LDA run on MnI2 (P-3m1) (remark: not the ground state) finished: total magnetic moment per formula unit = 5.00 μ_B
r2SCAN+rVV10 run on SrCuScTe₃ (Cmcm, orthorhombic) finished: total magnetic moment per formula unit = 0.00 μ_B
rev-vdW-DF2 run on cadmium carbodiimide (R3̄m, rhombohedral) finished: total magnetic moment per formula unit = 0.00 μ_B
r2SCAN run on SmMnB₄ (Pbam, orthorhombic) (remark: 4f moments left out) finished: total magnetic moment per formula unit = 0.00 μ_B
r2SCAN run on NdSH (P4/nmm, tetragonal) (remark: another spin order may be lower) finished: total magnetic moment per formula unit = 3.0 μ_B
r2SCAN+U run on CuNi₂FeO₄ (Cmmm, orthorhombic) finished: total magnetic moment per formula unit = 1.00 μ_B
r2SCAN run on PdInSn (F-43m) finished: total magnetic moment per formula unit = 0.00 μ_B
PBE run on CrBe₃ (Pm3̄m, cubic) finished: total magnetic moment per formula unit = 0.00 μ_B
PBE+U run on GdFe₆Ag₂Sn₄ (P6/mmm, hexagonal) (remark: another spin order may be lower) finished: total magnetic moment per formula unit = 5.95 μ_B
r2SCAN run on Pt4Ag4Cd (I4/mmm) finished: total magnetic moment per formula unit = 0.00 μ_B
r2SCAN0 run on kagome metal CsTi₃Bi₅ finished: total magnetic moment per formula unit = 0.00 μ_B
r2SCAN+rVV10 run on KCuBr₃ (P2₁/c, monoclinic) finished: total magnetic moment per formula unit = 0.00 μ_B
r2SCAN run on Y3CoGa (C2/m) finished: total magnetic moment per formula unit = 0.00 μ_B
r2SCAN run on In₃C₂F (P1, triclinic) finished: total magnetic moment per formula unit = 0.00 μ_B
r2SCAN run on AlTiO₃ (R32, rhombohedral) (remark: the magnetic order is undecided) finished: total magnetic moment per formula unit = 0.00 μ_B
HSE06 run on MnGa2Sn6 (P-62m) (remark: not the ground state) finished: total magnetic moment per formula unit = 3.92 μ_B